First-principles data

PbO (Cmce) by r2SCAN+rVV10 => electric field gradient Vzz at Pb -44.5 ×10²¹ V/m², EFG asymmetry (Pb) 0.19, electric field gradient Vzz at O 2.23 ×10²¹ V/m², EFG asymmetry (O) 0.17, magnitude of CQ(O) 1.38 MHz, max. NQR freq. (O) 0.412 MHz
tetragonal Zr6ZnGa (P4/mmm) by r2SCAN meta-GGA => electric field gradient Vzz at Zn 0.13 ×10²¹ V/m², EFG asymmetry (Zn) 0.00, magnitude of CQ(Zn) 0.382 MHz, max. NQR freq. (Zn) 0.115 MHz, electric field gradient Vzz at Ga -0.02 ×10²¹ V/m²